Computed values

DFT (r2SCAN) gives CsAgH2 (space group I-42d) a density of 5.15 g/cm³, an energy above competing phases of 2 meV/atom and a cohesive energy of 2.19 eV/atom.
DFT (r2SCAN) predicts that Na2SrTa2O7 (sodium strontium tantalum oxide) (space group I4/mmm, #139) has a density of 6.31 g/cm³ and a cohesive energy of 6.27 eV/atom.
DFT (r2SCAN) gives the Na-Ag-Bi compound NaAg2Bi (space group P6/mmm, #191) a density of 5.50 g/cm³, an energy above competing phases of 248 meV/atom, a cohesive energy of 2.22 eV/atom and a states at Fermi level of 0.22 per eV per atom.
r2SCAN+U predicts that manganese carbonate (space group P6_322, #182) has a density of 3.61 g/cm³. When MnCO3 (rhodochrosite, R-3c) is measured, the density is 3.69 g/cm³ (natural mineral, typical average).
optB86b-vdW predicts that KSrAs (potassium strontium arsenide) (space group P6_3/mmc, #194) has a density of 3.81 g/cm³ and an energy above competing phases of 18 meV/atom.
r2SCAN+rVV10 gives Mg2PtSi (space group P63/mmc) a density of 6.74 g/cm³, an energy above competing phases of -17 meV/atom, a cohesive energy of 4.29 eV/atom and a states at Fermi level of 0.20 per eV per atom.
DFT (r2SCAN) predicts that the Os-Zn compound OsZn (space group R-3m, #166) has a density of 15.15 g/cm³, a cohesive energy of 4.73 eV/atom and a states at Fermi level of 0.54 per eV per atom.
DFT (r2SCAN) gives RbLi2AcF6 (rubidium lithium actinium fluoride) (space group Fm-3m, #225) (NM calculation) a density of 6.13 g/cm³ and a cohesive energy of 4.90 eV/atom.
r2SCAN+rVV10 gives AgBiPo2 (space group Pnma, #62) a density of 9.78 g/cm³, an energy above competing phases of 63 meV/atom and a cohesive energy of 2.69 eV/atom.
DFT (r2SCAN) predicts that BaNiS2 (barium nickel sulfide) (space group P4/nmm, #129) has a density of 4.82 g/cm³ and a cohesive energy of 4.58 eV/atom. As measured, BaNiS2 (P4/nmm) has a density of 4.94 g/cm³ (tetragonal, single crystal, directly measured density).
r2SCAN+rVV10 predicts that TaMoSe4 (space group R3m) has a density of 7.67 g/cm³, an energy above competing phases of 14 meV/atom, a cohesive energy of 5.03 eV/atom and a states at Fermi level of 0.26 per eV per atom.
DFT-PBEsol predicts that MoTc4N3 (space group P-6m2) has a density of 10.25 g/cm³ and a states at Fermi level of 0.59 per eV per atom.